Task: estimate the DFT-r2SCAN result for Ni2Fe3 [P4/mmm, #123].
Answer: elongation ratio of the Wulff shape 1.01, ECS flatness 1, area fraction of the dominant facet family in the Wulff shape 39 %, mean specific surface energy of the Wulff polyhedron 2.46 J/m², energy of formation of a 5 nm nanocrystal 0.149 eV/atom and Wadell sphericity of the Wulff polyhedron 0.95

Task: estimate the r²SCAN with spin–orbit coupling result for PtNiFe [C2, #5].
Answer: μ₀M_spin 1.26 T